formula & symmetry & case & functional & remark & result \\
\hline
La2Ni4GeP3 & P4mm & - & DFT (r2SCAN) & - & magnetic moment per atom 0.00 μ_B/atom \\
Cd4TeSe2S & I-42m & F on Te's site, in the growth that favours it most & r²SCAN+rVV10 with HSE06 band edges & further charges may be stable & defect formation energy ΔHD,q (q = +1, EF = EV) 0.05 eV; defect formation energy ΔHD,q (q = -1, EF = EV) 3.02 eV \\